HSE06+SOC gives the In0.1875Al0.6875Ga0.125N/In0.0625Al0.1875Ga0.75N interface, pseudomorphic on GaN(10−10) (remark: this method failed a lab check: barrier for holes) a band offset VBM(In0.1875Al0.6875Ga0.125N) − VBM(In0.0625Al0.1875Ga0.75N) of -0.267 eV. a dielectric-dependent hybrid+SOC predicts that CaZrO3/La0.5Y0.5InO3 on La0.5Y0.5InO3(001) has a band offset VBM(CaZrO3) − VBM(La0.5Y0.5InO3) of -0.590 eV, a calculated energy gap of CaZrO3 of 6.052 eV and a calculated energy gap of La0.5Y0.5InO3 of 4.759 eV. a dielectric-dependent hybrid+SOC predicts that the LaInO3/YInO3 interface, pseudomorphic on BaSn0.5Ti0.5O3(001) has a band offset VBM(LaInO3) − VBM(YInO3) of 0.110 eV, a calculated energy gap of LaInO3 of 4.87 eV and a calculated energy gap of YInO3 of 4.72 eV. HSE06+SOC gives the In0.875Al0.125As0.9375P0.0625/ZnS0.0625Se0.4375Te0.5 interface, pseudomorphic on InP(110) a band offset VBM(In0.875Al0.125As0.9375P0.0625) − VBM(ZnS0.0625Se0.4375Te0.5) of 0.488 eV, a calculated energy gap of In0.875Al0.125As0.9375P0.0625 of 0.678 eV and a calculated energy gap of ZnS0.0625Se0.4375Te0.5 of 1.906 eV. a dielectric-dependent hybrid+SOC predicts that the β-Al0.5In0.25Ga1.25O3/β-(AlxGa1−x)2O3 (x = 0.125) interface, pseudomorphic on β-Al0.5In0.25Ga1.25O3(001) (remark: this method failed a lab check: barrier for holes) has a band offset VBM(β-Al0.5In0.25Ga1.25O3) − VBM(β-Al0.25Ga1.75O3) of 0.064 eV.